Simulation summary

Task: estimate the r2SCAN+rVV10 shifted to the HSE06 gap result for ZrI₂ (zirconium diiodide) (P1̄, no. 2).
Answer: calculated onset above band gap 0.02 eV, onset of direct absorption at 10 per μm 1.18 eV, direct absorption at 589 nm 10 per μm and efficiency of an ideal solar cell 0.5 μm thick by direct absorption 30.9 %

Task: estimate the r2SCAN shifted to the HSE06 gap result for La2CrO2Se2 (P-1).
Answer: calculated onset above band gap 0.12 eV, onset of direct absorption at 10 per μm 2.59 eV, direct absorption at 589 nm 0.00 per μm and efficiency of an ideal solar cell 0.5 μm thick by direct absorption 17.5 %